Computed values

OsSbSe (space group #14), V(Os) by r2SCAN with HSE06 band edges (remark: further charges may be stable) -> ZPL of the conduction-band-to-defect transition (initial charge state 0) 0.91 eV, reorganisation energy λ for electron capture by a centre of charge 0 0.12 eV, mean energy of the phonons coupled to electron capture by a center of charge 0 20 meV, Huang–Rhys factor S (lower bound, electron capture, q = 0) 5.8, classical barrier height E_b for radiationless electron capture at defect charge 0 1.32 eV, emission maximum assuming radiative electron capture by a center of charge 0 0.79 eV
Ba2TiO4 (space group P21/c), Nb on Ti's site by DD-RSH-CAM -> zero-phonon line (ZPL) for hole capture at q = 0 5.64 eV, structural relaxation energy after a defect of charge 0 captures a hole 1.73 eV, average phonon energy ⟨ħω⟩ for hole trapping at a defect of charge 0 60 meV, Huang–Rhys factor (lower bound) for hole capture in the 0 charge state 28.9, crossing-point barrier for nonradiative multiphonon hole capture by the center in charge state 0 2.21 eV, photoluminescence peak energy for radiative recombination of a valence-band hole with the defect in charge state 0 3.91 eV
BaSi6ON8 (space group #44), F(O) by r2SCAN with HSE06 band edges (remark: further charges may be stable) -> zero-phonon line (ZPL) for hole capture at q = -1 3.17 eV, structural relaxation energy after a defect of charge -1 captures a hole 2.31 eV, average phonon energy ⟨ħω⟩ for hole trapping at a defect of charge -1 31 meV, Huang–Rhys factor (lower bound) for hole capture in the -1 charge state 75.1, crossing-point barrier for nonradiative multiphonon hole capture by the center in charge state -1 0.08 eV
BeHgS2 (space group #33), Eu(Hg) by r2SCAN with HSE06 band edges -> ZPL of the conduction-band-to-defect transition (initial charge state +1) 1.69 eV, reorganisation energy λ for electron capture by a centre of charge +1 0.16 eV, emission maximum assuming radiative electron capture by a center of charge +1 1.53 eV, emission FWHM at 300 K for electron capture in charge state +1 0.21 eV